First-principles data

According to r2SCAN with spin–orbit coupling, conduction-band electrons in Ag2 Ba1 S3 Sn1 Te1 (space group P1) (remark: The undoped crystal's own electrons and holes change the coefficient by 10 μV/K or more up to 10¹⁸ per cm³ at 900 K, and the second set's often at heavier doping and lower temperature too. Those values hang on the gap, and on giving electrons and holes the same relaxation time. r2SCAN usually makes a gap too narrow. HSE06 gives these bands a gap of 1.31 eV) has a Seebeck coefficient at 300 K and a carrier concentration of 1e+18 cm⁻³ of -358 uV/K, a Seebeck coefficient at 300 K and a carrier concentration of 1e+19 cm⁻³ of -181 uV/K, a Seebeck coefficient at 300 K and a carrier concentration of 1e+20 cm⁻³ of -94 uV/K and a Seebeck coefficient at 300 K and a carrier concentration of 1e+21 cm⁻³ of -56 uV/K.